Formula & Space group & Functional & Remark & Result \\
\hline
LiSr2CuO4 & P4/mmm, no. 123 & PBEsol+U & - & cell volume V (Z = 1) 103.3 Å³ \\
NbWSi & Fmmm, no. 69 & PET-OMat-S (machine-learned potential) & - & cell volume V (24 atoms) 372.2 Å³; volume per atom 15.51 Å³ \\
Sc2Cu2Ge3 & Cmcm, no. 63 & r²SCAN & - & cell volume V 459.5 Å³; number of formula units Z 4 \\
CoNi7 & Cmmm, no. 65 & GGA-PBEsol & doubtful: it relaxed to a cell whose proportions differ from the given one's by over 8% & cell volume V 166.3 Å³; number of formula units Z 2; volume per atom 10.40 Å³ \\
Sc2InGa3N6 & Amm2, no. 38 & GGA-PBE & - & cell volume V (24 atoms) 265.1 Å³; volume per atom 11.04 Å³ \\
BaSrBi2O2Se3 & Cm & SevenNet-l3i5 (machine-learned potential) & - & cell volume V 476.0 Å³; number of formula units Z 2; volume per atom 26.44 Å³ \\
Sc12Co5Al & Immm & r²SCAN & - & cell volume V 690.1 Å³; number of formula units Z 2; volume per atom 19.17 Å³ \\
NaH3SO5 & Cc, no. 9 & r²SCAN & - & cell volume V 425.9 Å³; number of formula units Z 4 \\
Sr4Bi2N & I4/mmm & r2SCAN+rVV10 & - & cell volume V 446.6 Å³; number of atoms in the cell 14 \\
bixbyite-type Al2O3 & - & GGA-PBE & - & cell volume V 723.6 Å³; number of atoms in the cell 80 \\
ZrMn6Ge6 & P6/mmm, no. 191 & r²SCAN & - & cell volume V 183.8 Å³; number of formula units Z 1; volume per atom 14.14 Å³ \\
Cr2Rh3Pt4 & C2/m, no. 12 & r²SCAN & - & cell volume V (18 atoms) 258.1 Å³ \\
LiNi2 & Fd-3m, no. 227 & LDA & - & cell volume V (24 atoms) 274.0 Å³ \\
HgMoO4 & C2/c & r²SCAN & - & cell volume V (24 atoms) 330.7 Å³; volume per atom 13.78 Å³ \\
Zn2SnTe4 & P-42m & AM05 & - & cell volume V (Z = 1) 217.5 Å³; volume per atom 31.07 Å³ \\
AuGaTe2 & I-42d, no. 122 & r2SCAN+rVV10 & - & cell volume V 473.3 Å³; number of atoms in the cell 16 \\